Rb2CO3 in P63/mcm by DFT-PBE => volume of the unit cell (12 atoms) 216.5 Å³
Fe2 Pd1 S4 in Pmn2_1 by r²SCAN+rVV10 => volume of the unit cell (70 atoms) 956.2 Å³, volume per atom 13.66 Å³
In3 Li5 O4 in Cm by DFT-PBEsol => volume of the unit cell 333.8 Å³, number of formula units Z 2
B2 HfCo in Pm-3m by HSEsol => volume of the unit cell 31.88 Å³, number of formula units Z 1, volume per atom 15.94 Å³
Ba2 O6 Sn1 Ti1 in Pmm2 by DFT (r2SCAN) => volume of the unit cell (10 atoms) 135.7 Å³
Hf1 Nb1 Zn6 in P4/mmm by DFT (r2SCAN) => volume of the unit cell 123.2 Å³, number of atoms in the cell 8, volume per atom 15.40 Å³
Al5 C3 N1 in P6_3/mmc by DFT (r2SCAN) => volume of the unit cell 199.6 Å³, number of formula units Z 2
Pt2S3Se in P21/m by rev-vdW-DF2 => volume of the unit cell (12 atoms) 229.1 Å³
La3Ni2 in R-3 by DFT (r2SCAN) => volume of the unit cell (hexagonal axes, Z = 9) 1141 Å³, volume per atom 25.36 Å³
hexagonal yttria in P-3m1 by revPBE => volume of the unit cell 70.06 Å³, number of formula units Z 1
WTiV2O8 in Pm by DFT-PBEsol => volume of the unit cell 123.8 Å³, number of atoms in the cell 12
Cr2B in I4/mcm by PET-OMAD-S (machine-learned potential) => volume of the unit cell 109.5 Å³, number of atoms in the cell 12
MoBr4 (molybdenum tetrabromide) in C2/m by r²SCAN+rVV10 => volume of the unit cell 543.4 Å³, number of atoms in the cell 20, volume per atom 27.17 Å³
Ga2 In2 N1 Sb3 in P3m1 by DFT (LDA) => volume of the unit cell (Z = 1) 212.9 Å³
Ag2OsTaO6 in P21/c by DFT (r2SCAN) => volume of the unit cell 235.0 Å³, number of atoms in the cell 20
Cu9 In1 Sn2 in P2 by DFT-PBEsol => volume of the unit cell (12 atoms) 166.9 Å³
In4 Pt2 Rh1 in C2/m by hybrid DFT (HSE06) => volume of the unit cell (14 atoms) 290.2 Å³
ZrWMo2Se2Te6 in Pm by rev-vdW-DF2 => volume of the unit cell (12 atoms) 302.4 Å³
Rb6 Te14 Ti7 in R-3 by DFT (r2SCAN) => volume of the unit cell (hexagonal axes) 2623 Å³, number of formula units Z 3
S8 Sn3 V1 in P2/m by PBE+D3(BJ) => volume of the unit cell 252.8 Å³, number of formula units Z 1
ordered Cs1.5Rb0.5CdGe in Pm by DFT (r2SCAN) => volume of the unit cell 325.0 Å³, number of atoms in the cell 8
Hf1 Ir1 Si1 in Pnma by DFT (r2SCAN) => volume of the unit cell (Z = 4) 187.8 Å³
Sm2Rh3Ge5 in Ibam by DFT (r2SCAN) => volume of the unit cell (40 atoms) 722.0 Å³
C2 Ca1 O6 Sn1 in P6_3/mmc by DFT (r2SCAN) => volume of the unit cell (Z = 2) 270.4 Å³, volume per atom 13.52 Å³
Co1 Fe1 O8 W2 in P2 by DFT-PBE => volume of the unit cell 134.1 Å³, number of atoms in the cell 12, volume per atom 11.17 Å³
ScAgSTe in Pmm2 by PET-OMAD-S (machine-learned potential) => volume of the unit cell 88.80 Å³, number of atoms in the cell 4
As2 Bi2 Cd1 Hg1 in Pm by rMS-RPBEl => volume of the unit cell 162.1 Å³, number of formula units Z 1, volume per atom 27.02 Å³
La1 Na1 S6 Sn2 in P4/mmm by PET-OMat-S (machine-learned potential) => volume of the unit cell 252.7 Å³, number of atoms in the cell 10, volume per atom 25.27 Å³
Cd4 Hg2 S1 Se4 Te1 in Cm by r²SCAN+rVV10 => volume of the unit cell (Z = 2) 694.2 Å³
Gd1 Na1 O2 in R-3m by DFT (r2SCAN) => volume of the unit cell (hexagonal axes) 172.0 Å³, number of formula units Z 3
Ga1 Mn1 Ni1 Pt1 in F-43m by MACE-MPA-0 (machine-learned potential) => volume of the unit cell 221.4 Å³, number of atoms in the cell 16, volume per atom 13.84 Å³
Ru2 S7 Sr3 in C2/m by DFT-PBEsol => volume of the unit cell (24 atoms) 498.8 Å³